Computed values

Crystal & Space group & System & Functional & Result \\
\hline
Gd0.625Y0.375VO3 & Pnma, no. 62 & random alloy & r2SCAN+U & ΔH_f -3.25 eV/atom \\
BaS6 & Pbca, no. 61 & - & r2SCAN+rVV10 & ΔH_f -0.66 eV/atom \\
palladium monohydride & Fm-3m, no. 225 & - & vdW-DF-cx & G_iso 44.3 GPa; isotropic Young's modulus 124 GPa; isotropic Poisson's ratio 0.395; elastic constant C11 232 GPa; elastic constant C12 180 GPa; elastic constant C13 180 GPa \\
C14H26CdN2O12 & P-1, no. 2 & - & r2SCAN+rVV10 shifted to the HSE06 gap & E_onset (direct absorption, α = 1/μm) 4.18 eV; calculated blueshift of the absorption onset from the bandgap 0.00 eV; E_onset (direct absorption, α = 10/μm) 4.53 eV; α_direct at λ = 589 nm 0.00 per μm; ideal solar cell efficiency for a 0.5 μm thick absorber with direct absorption only 0.0 % \\